Simulation summary

CoIr4Ga3 (space group I4/mmm); r²SCAN; V<sub>zz</sub>(Co) 0.33 ×10²¹ V/m²; electric field gradient asymmetry η at the cobalt nucleus 0.00; modulus of the cobalt nuclear quadrupole coupling e²Qq/h 3.30 MHz; frequency of the uppermost Co NQR line 0.708 MHz
C<sub>14</sub>H<sub>12</sub>BNO<sub>8</sub> (space group #2); r²SCAN+rVV10; V<sub>zz</sub>(B) 2.94 ×10²¹ V/m²; electric field gradient asymmetry η at the boron nucleus 0.19; modulus of the boron nuclear quadrupole coupling e²Qq/h 2.89 MHz; frequency of the uppermost B NQR line 1.45 MHz; V<sub>zz</sub>(N) -2.36 ×10²¹ V/m²; electric field gradient asymmetry η at the nitrogen nucleus 0.75